Calculated properties

Q: What does r2SCAN with spin–orbit coupling give for Fe1 Pt1 Sb2 Zr2 (I4̄2d) (remark: The undoped crystal's own electrons and holes change the coefficient by 10 μV/K or more up to 10¹⁸ per cm³ at 900 K, and the second set's often at heavier doping and lower temperature too. Those values hang on the gap, and on giving electrons and holes the same relaxation time. HSE06 gives these bands a gap of 1.54 eV)?
A: The 600 K thermoelectric power (TEP) without doping is 109 μV/K and the 900 K thermoelectric power (TEP) without doping is 32 μV/K.

Q: What does r2SCAN+U give for Fe1 La4 O8 (Cmmm) (remark: has imaginary modes)?
A: The largest imaginary phonon frequency is -109 cm-1, the high-frequency edge of the phonon DOS is 746 cm-1 and the zone-center wavenumber νLO of the highest longitudinal mode is 725 cm-1.

Q: What does r²SCAN give for chalcopyrite BeGeN₂?
A: The average on-site force constant of Be is 212 N/m, the average on-site force constant of Ge is 486 N/m and the average on-site force constant of N is 356 N/m.

Task: estimate the PBEsol result for YSc2In2N5 (Imm2).
Answer: wavenumber of the lowest-lying optical phonon at the Brillouin zone centre (negative if imaginary) 100.7 cm-1

Q: What does HSE06 give for Al1 F6 Mn1 Tl1 (Imma)?
A: The max. abs. magnetic moment per Mn atom (within atomic spheres) is 4.25 μ_B.

Q: What does r2SCAN+U give for Ni1 O3 Pd1 (R3̄)?
A: The average on-site force constant of Ni is 197 N/m, the average on-site force constant of Pd is 586 N/m and the average on-site force constant of O is 235 N/m.

Q: What does r²SCAN give for O2 Pb1 Y2 (I4/mmm)?
A: The bare intraband plasma frequency ħω_p is 4.93 eV, the smallest eigenvalue of the unscreened plasma frequency tensor is 0.52 eV, the lowest plasmon energy ħω_pl is 2.31 eV, the transparency window width above the plasmon energy is 0.29 eV and the solar absorptance of an opaque sample is 44 %.

Task: estimate the r²SCAN result for Ir2 Sn2 Zn3 (P6₃/mmc).
Answer: L* (CIELAB colour) 71, a* value 0.00, CIE 1976 b* coordinate -5 and C*ab 5

Task: estimate the PBEsol result for As1 Ga1 In4 Sb4 (Imm2).
Answer: mean atomic volume 32.0 Å³/atom

Task: estimate the r²SCAN result for the (101) surface of Ti2MnCoRh2Ga2 (P-4m2) (ending in MnCo over 2 Ga).
Answer: work function Φ 3.36 eV

Q: What does r²SCAN give for YNiRh (Imma)?
A: The mean atomic volume is 16.3 Å³/atom.

Task: estimate the r²SCAN result for Ca1 Ga6 Pt1 (P4/mmm).
Answer: formation energy from the elements -0.52 eV per atom

Q: What does r2SCAN+rVV10 give for C8H8Cu2N8 (P21/c)?
A: The electric field gradient Vzz at Cu is -4.29 ×10²¹ V/m², the ηQ(Cu) is 0.58, the unsigned quadrupole coupling constant (QCC) of Cu is 22.8 MHz and the highest zero-field quadrupole resonance frequency of the Cu nuclei is 12.0 MHz.

Q: What does r²SCAN give for BaMg2RuGa (P4/mmm)?
A: The electric field gradient Vzz at Ga is -17.0 ×10²¹ V/m², the ηQ(Ga) is 0.00, the unsigned quadrupole coupling constant (QCC) of Ga is 70.1 MHz and the highest zero-field quadrupole resonance frequency of the Ga nuclei is 35.1 MHz.

Q: What does PBEsol give for In1 Na1 S2 (P3̄m1)?
A: The elastic stiffness coefficient c13 is 20.28 GPa, the elastic stiffness coefficient c33 is 89.24 GPa, the elastic stiffness coefficient c44 is 19.26 GPa, the Poisson's ratio from the Hill-averaged bulk and shear moduli is 0.275, the longitudinal wave velocity of the polycrystalline aggregate is 4.637 km s⁻¹ and the polycrystalline shear wave velocity is 2.585 km s⁻¹.

Q: What does r2SCAN+rVV10 shifted to the HSE06 gap give for Al2 Se3 (Imm2)?
A: The real part of the refractive index for E ∥ a at 589 nm is 2.43, the b-axis refractive index at 589 nm is 2.48 and the c-axis refractive index at 589 nm is 2.49.